zeta′-Au5Sn by PBEsol + spin-orbit coupling => plasma energy (a) 6.2 eV, plasma energy (c) 5.5 eV